Calculated properties

self-consistent phonons (a learned potential corrected by r2SCAN, on DFT's structure as the potential relaxed it when warm) predicts that Ag2Ga2Se3S [C2] has a vibrational entropy at 300 K by SCPH in a potential corrected to r2SCAN of 312.8 J/(mol K), a vibrational free energy at 300 K by SCPH in a potential corrected to r2SCAN of -39.9 meV per atom, a volume at 300 K by SCPH in a potential corrected to r2SCAN of 24.09 Å³ per atom and an anharmonicity σ at 300 K by SCPH in a potential corrected to r2SCAN of 0.279.
PBEsol+DMFT predicts that Gd3NiAg2 [P4/mmm] has an electronic heat capacity coefficient γ of 11.754 mJ/(mol K²).
PBEsol+DMFT predicts that Hf2Ti2N [Cmmm] has an electronic heat capacity coefficient γ of 8.490 mJ/(mol K²).
r2SCAN+rVV10 gives Cs2MgU2S6 [C2/m] an energy above hull of 26 meV/atom, a cohesive energy of 4.80 eV/atom, a states at Fermi level of 0.20 per eV per atom, an unenhanced Sommerfeld coefficient of 5.1 mJ/(mol K²), a density of 4.78 g/cm³ and a formation energy with spin-orbit coupling of -1.730 eV/atom.
PBEsol+DMFT predicts that Sc2TiN2 [Immm] (at the lattice parameters of Sc2ZrN2) has an electronic heat capacity coefficient γ of 9.625 mJ/(mol K²).
r2SCAN+rVV10, harmonic gives YB3O6 [P-1] a ratio of the lowest phonon gap's upper edge to its lower (1 if there is no gap) by r2SCAN of 1.02, a zero-point energy by r2SCAN of 114.3 meV per atom and a vibrational entropy at 298 K by r2SCAN of 126 J/(mol K).
PBEsol+DMFT gives Zr8OsRu [P-1] (-1.6% uniaxial strain along [001]) an electronic heat capacity coefficient γ of 27.49 mJ/(mol K²).
DFT (r2SCAN) gives Mg2Ag6Sn [C2/m] an energy above hull of 18 meV/atom, a cohesive energy of 2.75 eV/atom, a states at Fermi level of 0.25 per eV per atom, an unenhanced Sommerfeld coefficient of 5.31 mJ/(mol K²), a density of 8.25 g/cm³ and a formation energy with spin-orbit coupling of -0.098 eV/atom.
DFT (r2SCAN) predicts that La2InGe2 [P4/mbm] has a vibrational entropy (50 K) of 34.5 J/(mol K), a vibrational entropy (100 K) of 92.0 J/(mol K), a vibrational entropy (200 K) of 169.0 J/(mol K), a vibrational entropy (298 K) of 217.0 J/(mol K), a vibrational entropy (600 K) of 303.0 J/(mol K) and a vibrational entropy (1000 K) of 366.5 J/(mol K).
DFT (r2SCAN) gives Mg8IrPd2 [Immm] an energy above hull of 26 meV/atom, a cohesive energy of 3.04 eV/atom, a states at Fermi level of 0.36 per eV per atom, an unenhanced Sommerfeld coefficient of 9.2 mJ/(mol K²), a density of 5.02 g/cm³ and a formation energy with spin-orbit coupling of -0.394 eV/atom.
DFT (r2SCAN) predicts that ZrNiAl [P-62c] has an energy above hull of 0.0 meV/atom, a cohesive energy of 5.32 eV/atom, a states at Fermi level of 0.38 per eV per atom, an unenhanced Sommerfeld coefficient of 2.67 mJ/(mol K²) and a density of 6.18 g/cm³.
DFT (r2SCAN) gives AgF [I4/mmm] an energy above hull of 61 meV/atom, a cohesive energy of 2.97 eV/atom, a states at Fermi level of 0.11 per eV per atom, an unenhanced Sommerfeld coefficient of 0.54 mJ/(mol K²) and a density of 6.83 g/cm³. In experiments on AgF (Fm-3m), the cohesive energy is 136 kcal/mol, or 2.95 eV per atom (six-coordinate structure). In experiments on AgF (rock salt (B1), Fm-3m), the density is 7.076 g/cm³.
DFT (r2SCAN) gives Sc5MnPt6 [Immm] an energy above hull of 28 meV/atom, a cohesive energy of 5.99 eV/atom, a states at Fermi level of 0.49 per eV per atom, an unenhanced Sommerfeld coefficient of 13.9 mJ/(mol K²), a density of 11.61 g/cm³ and a formation energy with spin-orbit coupling of -1.173 eV/atom.
PBEsol+DMFT gives Ti2Co3Ge [P63/mmc] an electronic heat capacity coefficient γ of 15.576 mJ/(mol K²).
r2SCAN+rVV10 gives amorphous Al78Si17Sr5 oxide (remark: a learned potential made the glass) a vibrational entropy at 300 K of 1.67 k_B per atom and a zero-point energy of 92.2 meV/atom.
DFT (r2SCAN) gives Y5PSe4 [I4/mmm] an energy above hull of 26 meV/atom, a cohesive energy of 5.43 eV/atom, a states at Fermi level of 0.41 per eV per atom, an unenhanced Sommerfeld coefficient of 9.7 mJ/(mol K²) and a density of 5.54 g/cm³.
r2SCAN+rVV10 gives Rb4Np3ZrS8 [R-3m] an energy above hull of 23 meV/atom, a cohesive energy of 4.90 eV/atom, a states at Fermi level of 0.17 per eV per atom, an unenhanced Sommerfeld coefficient of 6.2 mJ/(mol K²), a density of 5.35 g/cm³ and a formation energy with spin-orbit coupling of -1.811 eV/atom.
DFT (r2SCAN) predicts that Fe2Te3Se [Pm] has an energy above hull of 85 meV/atom, a cohesive energy of 3.21 eV/atom, a states at Fermi level of 0.30 per eV per atom, an unenhanced Sommerfeld coefficient of 4.32 mJ/(mol K²), a density of 6.67 g/cm³ and a formation energy with spin-orbit coupling of -0.093 eV/atom.
PBEsol+DMFT predicts that SrCaNb2O6 [Pmn21] (under uniaxial strain of +2.25% in the [010] direction, other dimensions fixed) has an electronic heat capacity coefficient γ of 12.53 mJ/(mol K²).
DFT (r2SCAN) gives Ba2PdAu4Sn3 [P-4m2] an energy above hull of 66 meV/atom, a cohesive energy of 3.76 eV/atom, a states at Fermi level of 0.48 per eV per atom, an unenhanced Sommerfeld coefficient of 11.3 mJ/(mol K²), a density of 9.99 g/cm³ and a formation energy with spin-orbit coupling of -0.606 eV/atom.
DFT (r2SCAN) predicts that Ni2CuB2 [P4/mbm] has an energy above hull of 64 meV/atom, a cohesive energy of 5.25 eV/atom, a states at Fermi level of 0.31 per eV per atom, an unenhanced Sommerfeld coefficient of 3.70 mJ/(mol K²) and a density of 7.95 g/cm³.
r2SCAN+rVV10, harmonic, at constant volume predicts that YZr2N3 [P-3m1] has a harmonic heat capacity at 298 K by r2SCAN of 118.8 J/(mol K).
DFT (r2SCAN) predicts that YRuAl3 [Pm-3m] has an energy above hull of 67 meV/atom, a cohesive energy of 4.88 eV/atom, a states at Fermi level of 0.35 per eV per atom, an unenhanced Sommerfeld coefficient of 4.10 mJ/(mol K²) and a density of 5.12 g/cm³.
DFT (r2SCAN) gives In6ReO12 [R-3] an isochoric heat capacity (50 K) of 72 J/(mol K), an isochoric heat capacity (100 K) of 169 J/(mol K), an isochoric heat capacity (200 K) of 304 J/(mol K), an isochoric heat capacity (298 K) of 374 J/(mol K), an isochoric heat capacity (600 K) of 443 J/(mol K) and an isochoric heat capacity (1000 K) of 462 J/(mol K).